DFT results

- amorphous Sb49Ge17Te34: r2SCAN+rVV10 (remark: a learned potential made the glass) material density 5.923 g/cm^3, elastic modulus 29.278 GPa, average coordination number 2.976, average nearest-neighbor bond length 2.815 Å, formation energy per atom 0.074 eV/atom
- LaCuN (P42/mmc): r2SCAN D_calc 6.967 g/cm^3, ⟨dNN⟩ 2.132 Å, unit cell dimension a 3.784 Å, c 7.207 Å, mean distance d_avg of the 2 nearest atoms from the Cu site 1.892 Å